DFT (r2SCAN) run on Al3PAs2 (I-4m2) (remark: doubtful) finished: electron effective mass m* = 0.32 mₑ
LAK run on sphalerite zinc telluride, (001) in-plane biaxial strain of -3.6% finished: electron effective mass m* = 0.12 mₑ [experimental value: unstrained ZnTe (F-43m): electron mass = 0.12 m_e (weighted average over directions)]